With PBEsol, we obtain for tetragonal Fe₅B₂Si [I4/mcm, no. 140] a unit cell volume of 303.7 Å³, a number of atoms in the cell of 32 and a volume per atom of 9.491 Å³.
Calculations on BaMgO2 [P4/nmm] with PBEsol yield a cell volume of 118.8 Å³ and a number of atoms in the cell of 8.
Calculations on orthorhombic InAlSc₂N₄ [Pmmm, no. 47] with MACE-MPA-0+D3(BJ) (machine-learned potential) yield a unit cell volume of 87.59 Å³ and a number of formula units Z of 1.
Calculations on cubic PtKCsF₆ [F-43m, no. 216] with PBEsol yield a unit cell volume of 659.6 Å³ and a number of atoms in the cell of 36.
Calculations on Ga2Ti7O6 [C2/m] with r2SCAN yield a conventional cell volume of 354.6 Å³ and a number of atoms in the cell of 30.
With r2SCAN+SOC, we obtain for rhombohedral Sc₃Se₂SF₃ [R32, no. 155] a conventional cell volume (hexagonal axes, Z = 3) of 412.6 Å³.
Calculations on orthorhombic Au₃Sr₃Ge₂ [Cmcm, no. 63] with r2SCAN yield a conventional cell volume (Z = 4) of 870.4 Å³ and a volume per atom of 27.20 Å³.
Calculations on Zr2VB4 [Immm] with HSE06 yield a conventional cell volume of 152.6 Å³, a number of formula units Z of 2 and a volume per atom of 10.90 Å³.